Simulation summary

- SrAu2O4 (space group I41/a): HSE unit cell volume 392.8 Å³, number of atoms in the cell 28, volume per atom 14.03 Å³
- Mn3 Ni6 Pd1 Pt2 (space group C2/m): SevenNet-0 (machine-learned potential) cell volume 300.0 Å³, number of formula units Z 2
- Sc4AgNi2Zn (space group R-3m): r²SCAN unit cell volume (hexagonal axes, 24 atoms) 417.3 Å³
- Al4 Cu1 Pt1 Rh2 (space group C222): MACE-MPA-0 (machine-learned potential) unit cell volume 223.0 Å³, number of formula units Z 2
- LiCoAs (space group P4/nmm): PET-OMat-S (machine-learned potential) unit cell volume 85.88 Å³, number of atoms in the cell 6, volume per atom 14.31 Å³
- MgPdF6 (space group Fm-3m): r²SCAN unit cell volume (32 atoms) 463.7 Å³
- Al1 La4 S1 Sb1 Se1 (space group P$\bar{1}$): r²SCAN cell volume 491.2 Å³, number of formula units Z 2
- Ba4 O6 Pt1 (space group R$\bar{3}$c): HSE conventional cell volume (hexagonal axes, Z = 6) 1148 Å³
- Al1 Ta2 V3 (space group P4/mmm): HISS+SOC (remark: doubtful: the run may have ended in a false, metastable or unconverged electronic or spin state) volume of the unit cell 91.62 Å³, number of atoms in the cell 6
- Bi6TeSe5 (space group P3m1): PET-OMAD-S+D3(BJ) (machine-learned potential) unit cell volume (12 atoms) 336.6 Å³, volume per atom 28.05 Å³
- C1 Cs1 N1 S1 (space group Pnma): r²SCAN+D3 volume of the conventional unit cell (16 atoms) 415.0 Å³
- CaCd2O3 (space group P-3m1): PET-OMAD-S (machine-learned potential) volume of the conventional unit cell 78.58 Å³, number of atoms in the cell 6
- Ir1 O6 Pd2 (space group P4$_{2}$/mnm): GGA-PBEsol cell volume V (Z = 2) 192.8 Å³, volume per atom 10.71 Å³
- F1 Sr1 (space group P4/mmm): GGA-PBE unit-cell volume 46.00 Å³, number of atoms in the cell 2, volume per atom 23.00 Å³
- Re5Ni (space group P-62m): r²SCAN volume of the unit cell 84.06 Å³, number of atoms in the cell 6
- Ag1 Ca2 In1 Se4 (space group Cmmm): r²SCAN+rVV10 volume of the conventional unit cell (16 atoms) 387.4 Å³
- Pt6MgAl (space group Fm-3m): HSE unit cell volume 473.5 Å³, number of formula units Z 4
- PbZnSSe (space group P3m1): LDA unit cell volume (4 atoms) 91.91 Å³, volume per atom 22.98 Å³
- Ga2 In1 O6 Y1 (space group R3): SevenNet-0 (machine-learned potential) cell volume (hexagonal axes) 360.7 Å³, number of formula units Z 3, volume per atom 12.02 Å³
- Al2 Ge2 O8 Pb1 (space group P$\bar{3}$): r²SCAN+rVV10 volume of the unit cell 190.2 Å³, number of formula units Z 1, volume per atom 14.63 Å³
- Gd1 H1 O1 S1 (space group P2$_{1}$/m): r²SCAN volume of the conventional unit cell 128.9 Å³, number of atoms in the cell 8
- Mo3 N4 W1 (space group P2/m): PET-OMat-S (machine-learned potential) volume of the unit cell 80.66 Å³, number of formula units Z 1
- Fe1 Sn2 (space group Fmmm): SevenNet-0 (machine-learned potential) unit cell volume (24 atoms) 446.8 Å³
- ZrPdCu4 (space group F-43m): AM05 cell volume (24 atoms) 317.9 Å³
- Ag1 Ba2 F8 La1 (space group I4/mmm): PET-MAD-S 1.6 (machine-learned potential) conventional cell volume (24 atoms) 429.2 Å³
- Al3 Au2 Hf1 Ir1 Zr2 (space group Amm2): r²SCAN unit-cell volume (18 atoms) 324.2 Å³
- Au5Al6O12 (space group P-62m): r²SCAN unit cell volume (Z = 1) 259.4 Å³, volume per atom 11.28 Å³
- orthorhombic WTe$_{2}$: RPBE (remark: it relaxed far from the starting structure) unit-cell volume 433.3 Å³, number of atoms in the cell 12
- Ag2 Cd1 Li1 (space group Fm$\bar{3}$m): r²SCAN volume of the conventional unit cell 279.2 Å³, number of formula units Z 4, volume per atom 17.45 Å³
- Zn7Se2Te5 (space group C2/m): MACE-MPA-0 (machine-learned potential) unit cell volume 741.7 Å³, number of atoms in the cell 28
- Cl3 Cs1 Li2 (space group Immm): r²SCAN unit cell volume (12 atoms) 292.0 Å³, volume per atom 24.33 Å³
- Fe1 I12 Y7 (space group R$\bar{3}$): r²SCAN+rVV10 unit cell volume (hexagonal axes, Z = 3) 2183 Å³, volume per atom 36.38 Å³